Simulation summary

At the r²SCAN level, TiTa2B2 [#127] shows a calculated band gap of 0.00 eV.